Calculated properties

Cu₂ScGaO₄ [#164], at 300 K; r2SCAN meta-GGA; cubic forces at classical thermal displacements percent of harmonic: 18; four phonon percent of heat carrying phonons scattering: 11; tunnelling percent of conductivity: 2
MgMnSc₄S₈ [#160], at 600 K; r2SCAN meta-GGA; cubic forces at classical thermal displacements percent of harmonic: 28; four phonon percent of heat carrying phonons scattering: 12; tunnelling percent of conductivity: 18
BiScS₃ [#11], at 300 K; r²SCAN+rVV10; cubic forces at classical thermal displacements percent of harmonic: 19; four phonon percent of heat carrying phonons scattering: 9; tunnelling percent of conductivity: 6
Y₆IrO₁₂ [#148], at 300 K; r2SCAN meta-GGA; cubic forces at classical thermal displacements percent of harmonic: 14; four phonon percent of heat carrying phonons scattering: 7; tunnelling percent of conductivity: 8